Computed values

When Ba₂Bi₃Nd₂ [R3̄m, no. 166] is calculated with r²SCAN+rVV10, the ρ is 6.63 g/cm^3, the signed distance to the hull of all other phases (positive above) is 131 meV per atom and the total DOS at the Fermi energy is 0.09 per eV per atom.
When IrNi₃O₅ [Pca2₁, no. 29] is calculated with r²SCAN+U, the ρ is 8.47 g/cm^3, the signed distance to the hull of all other phases (positive above) is 81 meV per atom and the total DOS at the Fermi energy is 0.20 per eV per atom.
We ran r²SCAN+rVV10 on Be₃MgS₄ [Pmn2₁, no. 31] and found that its ρ is 2.30 g/cm^3 and its energy of cohesion is 4.51 eV per atom.
We ran r²SCAN+rVV10 on BiInSSe₂ [P3m1, no. 156] and found that its ρ is 6.470 g/cm^3, its mean nearest-neighbour (NN) spacing is 2.760 Å, its lattice constant a is 3.996 Å, its length of lattice vector c is 9.535 Å and its average of the 6 shortest interatomic distances from the Bi site is 2.903 Å.
We ran r²SCAN+rVV10 on Sb₂Si₂Te [P2/c, no. 13] and found that its ρ is 5.17 g/cm^3, its signed distance to the hull of all other phases (positive above) is 37 meV per atom, its energy of cohesion is 3.55 eV per atom and its total DOS at the Fermi energy is 0.07 per eV per atom.
When BiIn₆Mg₂ [C2/m, no. 12] is calculated with r2SCAN, the ρ is 6.82 g/cm^3.
When AlBiF₄Se₂ [P1, no. 1] is calculated with r²SCAN+rVV10, the ρ is 5.37 g/cm^3, the signed distance to the hull of all other phases (positive above) is 69 meV per atom and the energy of cohesion is 4.33 eV per atom.
We ran r²SCAN+rVV10 on a-Ti₀.₄Al₀.₃₃Hf₀.₂₇O₁.₈₃ (remark: a learned potential made the glass) and found that its mass density is 5.41 g/cm^3.
We ran a learned potential on a-Ge₀.₃₃Sb₀.₀₅Te₀.₆₂ and found that its mass density is 5.506 g/cm^3, its number density is 30.374 atoms/nm³ and its ⟨CN⟩ is 2.933.
When ZrSiO4 (I41/amd) is measured, the density is 4.669 g/cm³ (zircon, X-ray density). When zircon (ZrSiO₄) is calculated with r2SCAN, the ρ is 4.63 g/cm^3, the signed distance to the hull of all other phases (positive above) is -40 meV per atom and the energy of cohesion is 7.04 eV per atom.
We ran r2SCAN on Al₂Hf₅N₃ [R3̄m, no. 166] and found that its ρ is 11.11 g/cm^3, its signed distance to the hull of all other phases (positive above) is 33 meV per atom, its energy of cohesion is 6.71 eV per atom and its total DOS at the Fermi energy is 0.34 per eV per atom.
Experiment gives La2Si2O7 (type G (pseudo-orthorhombic, P21/n), P21/c) a density of 4.61 g/cm³ (powder, 293 K, pycnometer). When lanthanum pyrosilicate [Pnma, no. 62] is calculated with r2SCAN, the ρ is 4.59 g/cm^3, the signed distance to the hull of all other phases (positive above) is 19 meV per atom and the energy of cohesion is 6.84 eV per atom.
When amorphous Si76Al24 oxynitride with 5% N is calculated with r²SCAN+rVV10 (remark: a learned potential made the glass), the mass density is 2.38 g/cm^3.
When Au₂HoZn₉ [I4₁/amd, no. 141] is calculated with r2SCAN, the ρ is 9.94 g/cm^3, the signed distance to the hull of all other phases (positive above) is 4 meV per atom and the total DOS at the Fermi energy is 0.22 per eV per atom.
We ran r2SCAN on Zr₀.₇₂Si₀.₂₈ metallic glass (remark: a learned potential made the glass) and found that its mass density is 5.958 g/cm^3, its CN_avg is 11.963, its bond length (mean) is 3.088 Å and its formation energy is -0.465 eV per atom.
We ran r2SCAN on Zn6Ge5SiAs12 [I-4] and found that its ρ is 5.21 g/cm^3, its signed distance to the hull of all other phases (positive above) is 10 meV per atom and its energy of cohesion is 3.03 eV per atom.
We ran r2SCAN on NaInSe [Cmcm] and found that its ρ is 4.38 g/cm^3, its signed distance to the hull of all other phases (positive above) is 24 meV per atom, its energy of cohesion is 2.88 eV per atom and its total DOS at the Fermi energy is 0.01 per eV per atom.
When AuGaZr [P6̄m2, no. 187] is calculated with PBEsol, the ρ is 10.97 g/cm^3, the signed distance to the hull of all other phases (positive above) is -30 meV per atom and the total DOS at the Fermi energy is 0.36 per eV per atom.
Experimentally, Hg3SiS2F6 (α, orthorhombic) has a density of 6.57 g/cm³ (experimental density). We ran r²SCAN+rVV10 on Hg3SiS2F6 [P-3m1] and found that its ρ is 6.59 g/cm^3, its signed distance to the hull of all other phases (positive above) is 53 meV per atom and its energy of cohesion is 3.53 eV per atom.
We ran r2SCAN on FeNi₃ [I4/mmm, no. 139] and found that its ρ is 8.88 g/cm^3, its signed distance to the hull of all other phases (positive above) is 32 meV per atom, its energy of cohesion is 4.75 eV per atom and its total DOS at the Fermi energy is 0.98 per eV per atom.
When Cd₂Ge₄Mn₃Re₃ [Cmmm, no. 65] is calculated with r2SCAN, the ρ is 9.696 g/cm^3, the mean nearest-neighbour (NN) spacing is 2.582 Å, the lattice constant a is 5.472 Å, the cell parameter along the b axis is 9.678 Å, the length of lattice vector c is 8.012 Å and the average distance d_avg from Mn to the 10 nearest atoms is 2.684 Å.
In the lab, Ba (Im-3m) shows a density of 3.59 g/cm³. We ran r2SCAN on bcc barium metal (nonmagnetic calculation) and found that its ρ is 3.51 g/cm^3.
We ran r2SCAN on InMgTl [P6̄2m, no. 189] and found that its ρ is 7.30 g/cm^3, its signed distance to the hull of all other phases (positive above) is 98 meV per atom, its energy of cohesion is 2.06 eV per atom and its total DOS at the Fermi energy is 0.40 per eV per atom.
When Co₃Pd₈ [C2/m, no. 12] is calculated with r2SCAN, the ρ is 11.02 g/cm^3, the signed distance to the hull of all other phases (positive above) is 27 meV per atom, the energy of cohesion is 4.27 eV per atom and the total DOS at the Fermi energy is 0.76 per eV per atom.
We ran r2SCAN on CoTi2Se4 [C2/m] and found that its ρ is 5.88 g/cm^3, its signed distance to the hull of all other phases (positive above) is 25 meV per atom, its energy of cohesion is 4.55 eV per atom and its total DOS at the Fermi energy is 0.46 per eV per atom.
When Hf2Ir [Fd-3m] is calculated with r2SCAN, the ρ is 15.51 g/cm^3, the signed distance to the hull of all other phases (positive above) is 42 meV per atom, the energy of cohesion is 7.39 eV per atom and the total DOS at the Fermi energy is 0.87 per eV per atom.
When Ag₄Bi₂Ca₄O₉ [P3̄, no. 147] (nonmagnetic calculation) is calculated with r2SCAN, the ρ is 6.73 g/cm^3, the energy of cohesion is 4.30 eV per atom and the total DOS at the Fermi energy is 0.056 per eV per atom.
When CuRh₃ [P4/mmm, no. 123] is calculated with r2SCAN, the ρ is 11.67 g/cm^3, the mean nearest-neighbour (NN) spacing is 2.628 Å, the lattice constant a is 2.693 Å, the length of lattice vector c is 7.302 Å and the average of the 12 shortest interatomic distances from the Cu site is 2.643 Å.
We ran r2SCAN on Au₂Cu₂SbSn [R3m, no. 160] and found that its ρ is 10.51 g/cm^3, its mean nearest-neighbour (NN) spacing is 2.683 Å, its lattice constant a is 4.088 Å, its length of lattice vector c is 24.94 Å and its average of the 10 shortest interatomic distances from the Cu site is 2.946 Å.
When HfMgNa₂Te₄ [P2/m, no. 10] is calculated with r²SCAN+rVV10, the ρ is 5.56 g/cm^3, the signed distance to the hull of all other phases (positive above) is 13 meV per atom and the energy of cohesion is 3.66 eV per atom.
We ran r2SCAN on Ga₂MgZn₅ [Immm, no. 71] and found that its ρ is 6.10 g/cm^3.
We ran r2SCAN on AsNa₂PRb₄ [P6̄m2, no. 187] and found that its ρ is 2.936 g/cm^3, its mean nearest-neighbour (NN) spacing is 3.344 Å, its lattice constant a is 5.364 Å, its length of lattice vector c is 11.21 Å and its average of the 11 shortest interatomic distances from the Rb site is 3.634 Å.